Au$_{2}$Sn$_{2}$Sr (#12); r²SCAN; bare Drude plasma energy 5.59 eV; smallest principal Drude plasma energy ħω_p 5.30 eV; lowest plasmon energy ħω_pl 12.10 eV; Q$_{LSP}$ (−ε′/ε″) at 633 nm 0.15; solar energy absorption of an opaque layer 40 %; daylight transmission at 10 nm thickness 30 %